{"formula": "IrO6Y2", "sg": "P42/mnm, tetragonal", "xc": "r²SCAN", "modulus of rigidity [GPa]": 61.2, "modulus of elasticity [GPa]": 164, "transverse contraction ratio": 0.34, "D_calc [g/cm^3]": 6.38, "inverse volume compressibility [GPa]": 167, "Ranganathan–Ostoja-Starzewski anisotropy index": 2.2}
{"formula": "Ag3Ni3O8Te", "sg": "C2/m, monoclinic", "xc": "r²SCAN", "modulus of rigidity [GPa]": 28, "modulus of elasticity [GPa]": 77}
{"formula": "Ga2GeSe2Si", "sg": "R3m, rhombohedral", "xc": "r2SCAN+rVV10", "modulus of rigidity [GPa]": 25, "modulus of elasticity [GPa]": 62}
{"formula": "Ba4Fe3O10", "sg": "I4/mmm, tetragonal", "xc": "r2SCAN+U", "modulus of rigidity [GPa]": 65.3, "modulus of elasticity [GPa]": 166, "transverse contraction ratio": 0.27, "D_calc [g/cm^3]": 6.34, "inverse volume compressibility [GPa]": 121, "Ranganathan–Ostoja-Starzewski anisotropy index": 0.25}
{"formula": "N2NbY", "sg": "R-3m, rhombohedral", "xc": "r²SCAN", "modulus of rigidity [GPa]": 150, "modulus of elasticity [GPa]": 374}
{"formula": "Ba5Ca", "sg": "C2/m, monoclinic", "xc": "r²SCAN", "modulus of rigidity [GPa]": 5.4, "modulus of elasticity [GPa]": 13.5, "transverse contraction ratio": 0.26, "D_calc [g/cm^3]": 3.18, "inverse volume compressibility [GPa]": 9.2, "Ranganathan–Ostoja-Starzewski anisotropy index": 2.8}
{"formula": "Ga4GeSb2Te", "sg": "I-42m", "xc": "r²SCAN", "modulus of rigidity [GPa]": 34, "modulus of elasticity [GPa]": 84}
{"formula": "CoCuS4Si", "sg": "Imma, orthorhombic", "xc": "r²SCAN", "modulus of rigidity [GPa]": 70.5, "modulus of elasticity [GPa]": 176, "transverse contraction ratio": 0.25, "D_calc [g/cm^3]": 4.25, "inverse volume compressibility [GPa]": 116, "Ranganathan–Ostoja-Starzewski anisotropy index": 0.29}
{"formula": "NO3Sr2Ta", "sg": "Immm, orthorhombic", "xc": "r²SCAN", "modulus of rigidity [GPa]": 86.2, "modulus of elasticity [GPa]": 217, "transverse contraction ratio": 0.26, "D_calc [g/cm^3]": 6.76, "inverse volume compressibility [GPa]": 147, "Ranganathan–Ostoja-Starzewski anisotropy index": 0.32}
{"formula": "As3CuNi4Y2", "sg": "P-4m2, tetragonal", "xc": "r²SCAN", "modulus of rigidity [GPa]": 49.5, "modulus of elasticity [GPa]": 133, "transverse contraction ratio": 0.34, "D_calc [g/cm^3]": 7.58, "inverse volume compressibility [GPa]": 140, "Ranganathan–Ostoja-Starzewski anisotropy index": 0.52}
{"formula": "PuBr3-type Br3Np", "experimental value": "density 6.62 g/cm³ (β, PuBr3 type)", "xc": "r2SCAN+rVV10", "modulus of rigidity [GPa]": 15.3, "modulus of elasticity [GPa]": 38.5, "transverse contraction ratio": 0.25, "D_calc [g/cm^3]": 6.64, "inverse volume compressibility [GPa]": 22.0, "Ranganathan–Ostoja-Starzewski anisotropy index": 1.7}
{"formula": "AlBiMnO5", "sg": "Pbam, orthorhombic", "xc": "r2SCAN+U", "modulus of rigidity [GPa]": 91.8, "modulus of elasticity [GPa]": 237, "transverse contraction ratio": 0.29, "D_calc [g/cm^3]": 6.93, "inverse volume compressibility [GPa]": 184, "Ranganathan–Ostoja-Starzewski anisotropy index": 0.16}